First-principles data

Compound, Space group, System, Functional, Relative contribution of polar optical phonons to electron scattering in the pure crystal at 600 K [%], Fröhlich scattering rate for electrons in the pristine material at 600 K [per ps], Electrical conductivity σ calculated with AMSET for 10¹⁹ cm⁻³ electron doping at 600 K [S/cm], AMSET-predicted Seebeck coefficient α at 600 K for 10¹⁹ cm⁻³ electron doping [uV/K]
orthorhombic CsAlSb4, Pnma, "temperature: 600, bands: hse06, carriers: electrons, doping: 19", "AMSET without the carriers' screening of phonons (r2SCAN's bands fitted to HSE06's, with spin-orbit coupling)", 82, 36.2, 195, -255